At the HSE06+D3 level, GaHg2AgSe4 [I-42m, #121] shows a cell volume of 416.3 Å³, a number of atoms in the cell of 16 and a volume per atom of 26.02 Å³. At the r²SCAN level, NiFeLa2Si4 [Amm2, #38] shows a conventional cell volume of 293.1 Å³ and a number of atoms in the cell of 16. At the GGA-PBEsol level, calcite-type vanadium borate shows a conventional cell volume (hexagonal axes, 30 atoms) of 265.4 Å³. At the MS-PBEl level, Zr4P3O [Cmmm, #65] shows a conventional cell volume (16 atoms) of 271.5 Å³. According to LDA, Sn4GeSi3 [R3m, #160] has a volume of the conventional unit cell (hexagonal axes) of 625.6 Å³, a number of formula units Z of 3 and a volume per atom of 26.07 Å³. According to r²SCAN, CrNbN [P4/nmm, #129] has a unit cell volume of 66.61 Å³, a number of atoms in the cell of 6 and a volume per atom of 11.10 Å³. At the r²SCAN level, Si3CS8 [C2, #5] shows a unit cell volume of 587.2 Å³ and a number of atoms in the cell of 24. At the GGA-PBE level, HfTiSr2O6 [P4/mmm, #123] shows a unit cell volume of 132.3 Å³ and a number of formula units Z of 1. According to r²SCAN, SnCd2Cs2Te4 [C2/m, #12] has a unit-cell volume (18 atoms) of 700.8 Å³. At the GGA-PBEsol level, TiNb4Te8 [P63/mmc] shows a unit cell volume (Z = 2) of 637.8 Å³. At the rev-vdW-DF2 level, Sc2LiNaSe4 [P4/mmm, #123] shows a unit cell volume of 168.2 Å³, a number of atoms in the cell of 8 and a volume per atom of 21.02 Å³. According to MACE-MPA-0 (machine-learned potential), InTiO3 [R3c, #161] has a unit cell volume (hexagonal axes, 30 atoms) of 354.9 Å³. At the r²SCAN level, KCaTa2O6 [Cmmm] shows a cell volume (20 atoms) of 253.9 Å³. At the rVV10 level, Sn3MgO4 [Amm2, #38] shows a cell volume V of 295.6 Å³ and a number of formula units Z of 2. According to Stillinger-Weber (force field), Zn3Hg2CdSe6 [P3m1, #156] has a volume of the conventional unit cell of 302.6 Å³ and a number of atoms in the cell of 12. According to HSE, Sn2BaRb2Se4 [C2/m, #12] has a unit cell volume of 634.8 Å³ and a number of formula units Z of 2. According to r²SCAN+rVV10, In16Ni18RbCsSb4 [R3m, #160] has a unit cell volume (hexagonal axes, 120 atoms) of 2269 Å³ and a volume per atom of 18.91 Å³. According to r²SCAN+U, NpRbCsO4 [I4mm, #107] has a volume of the conventional unit cell (Z = 2) of 275.8 Å³. According to r²SCAN, WSnY4S2 [P2/m, #10] has a unit cell volume of 190.4 Å³ and a number of atoms in the cell of 8. According to HSE, VPdPt4 [C2/m] has a cell volume V of 175.4 Å³ and a number of formula units Z of 2. According to MS-PBEl, Ca7Sb3O2 [I4/mmm, #139] has a volume of the unit cell of 607.1 Å³, a number of atoms in the cell of 24 and a volume per atom of 25.30 Å³. At the r²SCAN+U+rVV10 level, MnCsGe2Br8 [P-1, #2] shows a conventional cell volume of 395.4 Å³ and a number of atoms in the cell of 12. According to r²SCAN+rVV10, Mg2P2Se6 [R-3] has a volume of the unit cell (hexagonal axes, Z = 3) of 716.4 Å³ and a volume per atom of 23.88 Å³. According to r²SCAN, LuZrPd2 [Fm-3m] has a volume of the unit cell of 308.2 Å³ and a number of formula units Z of 4. At the HSE level, Ca2SrBaSb2O [I4mm, #107] shows a cell volume V (14 atoms) of 409.0 Å³. At the r²SCAN level, Co2TaAs2 [P-3m1, #164] shows a unit cell volume (5 atoms) of 73.27 Å³. At the r²SCAN+D4 level, AgLaBaO4 [I4mm, #107] shows a unit cell volume (Z = 2) of 215.8 Å³. According to r²SCAN+rVV10, LaTlK2I6 [R3, #146] has a unit cell volume (hexagonal axes) of 1429 Å³ and a number of atoms in the cell of 30. At the GGA-PBEsol level, Ag3ZnCu2Y6 [I4mm, #107] shows a unit cell volume (24 atoms) of 524.1 Å³. At the SevenNet-0 (machine-learned potential) level, GeSnO4 [Cmmm, #65] shows a unit cell volume of 133.8 Å³ and a number of formula units Z of 2. According to PET-MAD-S 1.6+D3(BJ) (machine-learned potential), 3R-gallium selenide has a conventional cell volume (hexagonal axes) of 292.5 Å³ and a number of atoms in the cell of 12. At the GGA-PBEsol level, MoTaV2C4 [C2/m, #12] shows a unit cell volume of 155.2 Å³ and a number of formula units Z of 2.